Computed values

Formula & Symmetry & Theory & Elastic constant (C11) [GPa] & Elastic constant (C12) [GPa] & Elastic constant (C44) [GPa] \\
\hline
cubic SnPdZr & F$\bar{4}$3m, cubic & r²SCAN & 199 & 94.5 & 69.2 \\